According to r2SCAN, Zr2CBi (No. 160) has a field gradient Vzz (C) of -0.01 ×10²¹ V/m², a field gradient Vzz (Bi) of -52.0 ×10²¹ V/m², a field gradient's asymmetry (Bi) of 0.00, a quadrupole coupling size (Bi) of 531 MHz and a highest NQR line (Bi) of 88.4 MHz.
According to r2SCAN, Nb3Cu2N (P4132) has a field gradient Vzz (Nb) of 12.0 ×10²¹ V/m², a field gradient's asymmetry (Nb) of 0.73, a quadrupole coupling size (Nb) of 93.1 MHz, a highest NQR line (Nb) of 14.8 MHz, a field gradient Vzz (Cu) of -1.19 ×10²¹ V/m² and a field gradient's asymmetry (Cu) of 0.00.
According to r2SCAN, SrAg(HF2)F4 (P-1) has a field gradient Vzz (Ag) of -19.2 ×10²¹ V/m², a field gradient's asymmetry (Ag) of 0.27, a field gradient Vzz (Sr) of -2.39 ×10²¹ V/m², a field gradient's asymmetry (Sr) of 0.64, a quadrupole coupling size (Sr) of 17.6 MHz and a highest NQR line (Sr) of 2.83 MHz.
According to r2SCAN, ZrSe (No. 62) has a field gradient Vzz (Zr) of -1.22 ×10²¹ V/m², a field gradient's asymmetry (Zr) of 0.67, a quadrupole coupling size (Zr) of 5.19 MHz, a highest NQR line (Zr) of 1.45 MHz, a field gradient Vzz (Se) of 3.91 ×10²¹ V/m² and a field gradient's asymmetry (Se) of 0.42.
According to r2SCAN+rVV10, Tl2PuSbSe4 (P2/m) has a field gradient Vzz (Sb) of -3.53 ×10²¹ V/m², a field gradient's asymmetry (Sb) of 0.94, a quadrupole coupling size (Sb) of 46.3 MHz and a highest NQR line (Sb) of 12.4 MHz.
According to r2SCAN, ScFeIn5 (No. 123) has a field gradient Vzz (Sc) of -0.55 ×10²¹ V/m², a field gradient's asymmetry (Sc) of 0.00, a quadrupole coupling size (Sc) of 2.90 MHz, a highest NQR line (Sc) of 0.622 MHz, a field gradient Vzz (Fe) of 1.52 ×10²¹ V/m² and a field gradient's asymmetry (Fe) of 0.00.
At the r2SCAN level, Ca2RhVO6 (No. 14) shows a field gradient Vzz (Ca) of -1.96 ×10²¹ V/m², a field gradient's asymmetry (Ca) of 0.44, a quadrupole coupling size (Ca) of 1.93 MHz, a highest NQR line (Ca) of 0.406 MHz, a field gradient Vzz (Rh) of 1.70 ×10²¹ V/m² and a field gradient's asymmetry (Rh) of 0.54.
At the r2SCAN+U level, CaMg14CrO16 (Pmmm) shows a field gradient Vzz (Ca) of -4.38 ×10²¹ V/m², a field gradient's asymmetry (Ca) of 0.08, a quadrupole coupling size (Ca) of 4.32 MHz, a highest NQR line (Ca) of 0.926 MHz, a field gradient Vzz (Cr) of 5.39 ×10²¹ V/m² and a field gradient's asymmetry (Cr) of 0.83.